DFT results

ordered Sc0.5In0.5N in R3m, No. 160
functional: DFT (PBEsol)
lowest optical phonon frequency at Γ (imaginary shown as negative): 106.3 1/cm
mean high-frequency relative permittivity: 7.121
α_V/3 (300 K): 3.571 ppm/K
average Grüneisen parameter at 300 K: 0.707
constant-pressure heat capacity at 300 K: 38.36 J/(mol K)
298.15 K entropy: 39.28 J/(mol K)

Co2ZrSi2 in Fmmm, No. 69
functional: DFT (PBEsol)
α_V/3 (300 K): 7.344 ppm/K
average Grüneisen parameter at 300 K: 1.624
constant-pressure heat capacity at 300 K: 108.65 J/(mol K)
298.15 K entropy: 111.75 J/(mol K)

B1 CaSe
functional: DFT-LDA
α_V/3 (300 K): 13.60 ppm/K
average Grüneisen parameter at 300 K: 1.451
constant-pressure heat capacity at 300 K: 48.20 J/(mol K)
298.15 K entropy: 67.82 J/(mol K)
experiment: heat capacity 48.1 J/(mol K) (B1, 298.15 K), standard entropy 67 J/(mol K) (single crystal, 298 K)

IrSbS in Pca2_1, No. 29, element: Sb
functional: PBEsol, harmonic
PBEsol first phonon gap edge ratio (upper/lower, 1 if gapless): 1.1
PBEsol zero-point energy: 39.8 meV per atom
S_vib (298 K, PBEsol): 84.3 J/(mol K)
mean vibration frequency ⟨ω⟩ of antimony atoms with the PBEsol functional: 174 1/cm
PBEsol average force constant of antimony: 243 N/m
1D u_rms (Sb, 0 K, PBEsol): 0.0303 Å